- Pd3CuAl4 intermetallic in R3, (01-12) surface plane, top layer Pd (out of PdAl), then Al, Al, PdAl and Pd: DFT-r2SCAN E_vac − EF 4.3 eV